{"compound": "Sc4PdCu2Zn", "space_group": "R-3m", "method": "r2SCAN", "Drude plasma energy ħΩ_p [eV]": 4.52, "root-mean-square Fermi velocity [×10⁵ m/s]": 4.84, "ρ_0 × λ [×10⁻¹⁶ Ω m²]": 12.0, "smallest principal plasma frequency [eV]": 4.18, "plasma frequency along the direction where it is highest [eV]": 4.68, "resistivity–mean free path product along the best axis [×10⁻¹⁶ Ω m²]": 11.3}
{"compound": "ZnRa₃Ge₂O₈", "space_group": "P3̄m1", "method": "r²SCAN shifted to the HSE06 gap", "long-wavelength index of refraction": 1.88, "ε_inf": 3.53, "real part of the complex refractive index at 589 nm": 1.91, "long-wavelength birefringence": 0.038, "refractive-index anisotropy at 589 nm": 0.040, "Abbe number": 44}